Simulation summary

When Mg$_2$IrAg [P4/mmm] is calculated with r2SCAN, the bulk resistivity times mean free path along the axis where the product is largest is 31.7 ×10⁻¹⁶ Ω m².